When YFe₂Br₈ (Cm) is calculated with HSE06 hybrid DFT, the calculated Eg is 1.70 eV.
We ran rev-vdW-DF2 on Pb2SeBr2 (R-3m) (remark: doubtful: it relaxed to a cell whose proportions differ from the given one's by over 8%) and found that its calculated Eg is 1.39 eV.
We ran r2SCAN meta-GGA on Na2CoSe2 (Ibam) (spins up-up-down) and found that its calculated Eg is 0.00 eV.
When V5O6 (Fddd) is calculated with r2SCAN meta-GGA, the calculated Eg is 0.00 eV.
We ran r2SCAN0 on cuprous oxide (Pn3̄m) and found that its calculated Eg is 2.99 eV. In experiments on Cu2O (Pn-3m), the band gap is 2.12 eV (300 K).
When Li₂Pb₂Se₃ (C2/m) (in the unit cell of Li₂Sn₂Se₃) is calculated with HSE06 hybrid DFT, the calculated Eg is 0.59 eV.
We ran r2SCAN+rVV10 on vendidaite (Al₂(SO₄)(OH)₃Cl·6H₂O) and found that its calculated Eg is 6.19 eV.
When the (100) surface of NbMo4 (I4/m) (10.6 Å film) is calculated with HSE06 hybrid DFT, the calculated Eg is 0.00 eV.
We ran DFT (PBEsol) on Y₅Zn (P4/mmm) and found that its calculated Eg is 0.00 eV.
We ran HSE06 hybrid DFT on La₂NiPN (P2₁/m) and found that its calculated Eg is 0.00 eV.
When TiRh₂Al₃ (P4/mmm) ((001) in-plane biaxial strain of +1.5%, no out-of-plane cell relaxation) is calculated with HSE06 hybrid DFT, the calculated Eg is 0.00 eV.
When TlNpSnCl6 (P-31c) is calculated with HSE06 hybrid DFT, the calculated Eg is 3.69 eV.